Computed values

At the DFT (r2SCAN) level, tetragonal BeHg3S4 [I-42m] shows a band gap's slope at 300 K (by thermal expansion) of -0.04 meV/K, a band gap's zero point shift (by thermal expansion) of -14 meV and a band gap's shift at 300 K (by thermal expansion) of -19 meV. According to DFT (r2SCAN), wurtzite ZnS has a band gap's slope at 300 K of -0.57 meV/K, a band gap's zero point shift of -130 meV, a band gap's shift at 300 K of -241 meV, a band gap's change from 0 to 300 K of -111 meV and a mean electronic permittivity of 5.40. Experiment gives ZnS (zincblende, F-43m) an electronic permittivity of 5.35. At the DFT (r2SCAN) level, trigonal Ba2BO3I [P-3m1] shows a band gap's slope at 300 K (by thermal expansion) of -0.05 meV/K, a band gap's zero point shift (by thermal expansion) of -6 meV and a band gap's shift at 300 K (by thermal expansion) of -18 meV. At the DFT (r2SCAN) level, ordered Hf0.5Zr0.5O2 [P21] shows a band gap's slope at 300 K of -0.73 meV/K, a band gap's zero point shift of -546 meV, a band gap's shift at 300 K of -658 meV, a band gap's change from 0 to 300 K of -112 meV and a mean electronic permittivity of 4.90.